First-principles data

| crystal | space group | case | method | result | measured |
|---|---|---|---|---|---|
| Li3NbO4 | Pmn21 | at 600 K | r²SCAN | lattice thermal conductivity along the a axis within a single 100 nm grain 4.4 W/mK; κ_L ∥ b (within one 100 nm grain) 3.5 W/mK; c-axis κ_ph within one 100 nm crystallite 5.7 W/mK | - |
| CaSi₂O₅ | P-1 | (211) facet | r²SCAN | surface IP 6.8 eV | - |
| Hg₂BeSTe₂ | I-4m2 | - | PET-MAD-S 1.6 (machine-learned potential) | formation enthalpy -0.3 eV per atom | - |
| RbCeCl₅ | C2/c | - | r2SCAN+rVV10 | mean atomic volume 31 Å³/atom | - |
| W₇MoSe₁₆ | P-6m2 | Va_W, crystallographic site 1a located at 0, 0, 0 | r2SCAN+rVV10 with HSE06 band edges | no-phonon line energy for hole trapping by the defect in charge state -2 0.97 eV; lattice relaxation energy for hole capture by the -2 charge state 0.07 eV; luminescence peak if a centre of charge -2 captures a hole radiatively 0.91 eV; emission linewidth at 300 K for hole capture by the -2 charge state 0.14 eV | - |
| Ca₃RhGe₃ | Cmcm | - | r²SCAN | reflectance dip wavelength 400 nm; R at the reflectance dip 37 % | - |
| YbAmO4 | R-3m | - | r²SCAN | Yb 5d contribution to N(E_F) in states per eV per Yb atom 0.013; Yb 4f contribution to N(E_F) in states per eV per Yb atom 0.065; Am 6d contribution to N(E_F) in states per eV per Am atom 0.012; Am 5f contribution to N(E_F) in states per eV per Am atom 0.86; O 2p contribution to N(E_F) in states per eV per O atom 0.16 | - |
| CdNpMoO₆ | P4₂nm | - | r2SCAN+U | local magnetic moment on Np 1.36 Bohr magnetons; local magnetic moment on Mo 1.00 Bohr magnetons | - |
| CuGeF₄ | C2/c | at a pressure of 6 GPa | r²SCAN | mean atomic volume 12 Å³/atom | - |
| orthorhombic Sb2Se3 | Pnma | Zn on Sb's site, site 4c at 0.03 0.25 0.17 | r2SCAN+rVV10 with HSE06 band edges | charge-state transition level (+1/−1) referenced to the VBM 0.32 eV; charge-state transition level (+1/−1) under the CBM 1.09 eV | - |
| WFeB₄ | P-6m2 | - | r²SCAN | crystal density 8.97 g/cc | - |
| As₃PS₆ | Pm | - | rVV10 | calculated smallest direct gap 0.454 eV | - |
| BiIn₂S₄ | Imma | (101) facet, a half-occupied layer of In termination above In and 4 S | r2SCAN+rVV10 | electron work function 5.4 eV | - |
| ZrPd₅Al | P4/mmm | - | r²SCAN | absorption cross section per unit volume of a small sphere in water from 400 to 700 nm 8.0 μm²/μm³; absorption cross section per unit volume of a small sphere in water from 700 to 1350 nm 2.5 μm²/μm³ | - |
| AgAlTe2 | I-42d | (110) surface | HSE06, as a correction to r2SCAN+rVV10 | surface IP (HSE06) 5.66 eV; surface hybrid-functional (HSE06) electron affinity at the most stable facet 3.54 eV | - |
| LaPt₄Si | Cmmm | - | AM05 | average DOS within approximately ±0.2 eV of the Fermi level 0.443 states/eV per atom | - |
| CuAu₄Al₂ | R-3m | - | r²SCAN | reflectance at a wavelength of 450 nm 61 %; reflectance at a wavelength of 550 nm 66 %; reflectance at a wavelength of 633 nm 81 %; reflectance at a wavelength of 650 nm 82 % | - |
| Ba₂NbO₄ | I4/mmm | - | r²SCAN | minimum plasma energy over polarizations 0.42 eV; ratio of the second-largest to the largest principal plasma energy 1; flat-surface solar absorptance 70 %; T_vis (daylight, 10 nm thick film) 96 %; localized surface plasmon resonance quality factor −ε_1/ε_2 at 633 nm 0.00; 633 nm reflectivity 5 % | - |
| antifluorite Li2Te | Fm-3m | -1.5% biaxial strain in the (001) plane | LC-ωPBE | calculated smallest direct gap 8.705 eV; strain energy 2.173 meV/atom; average in-plane stress (tensile positive) -0.954 GPa | - |
| YCu₂Ge₂ | P4/nmm | - | r²SCAN | average interband ε₂ between 800 and 2500 nm 27 | - |
| CsCe₂Se₅ | Cmcm | - | r2SCAN+rVV10 | occupied Se 4p band center relative to the Fermi level -2.44 eV | - |
| α-Sn | Fd-3m | - | r2SCAN+rVV10 | G 25 GPa; Young's modulus 64 GPa | Sn (β (tetragonal), I41/amd): Young's modulus 44 GPa; Sn (β, I41/amd): shear modulus 18.4 GPa (293 K) |
| CeCuSe2 | P21/c | - | r²SCAN | electron band mass 6.60 m₀ | - |
| BaCu₂HfS₄ | I222 | uniaxial strain ∥ [100]: -2.4% | r²SCAN | lowest optical phonon frequency at Γ (imaginary shown as negative) 24.30 1/cm; mean high-frequency relative permittivity 5.939; long-wavelength refractive index n_∞ averaged over polarisation directions 2.437 | - |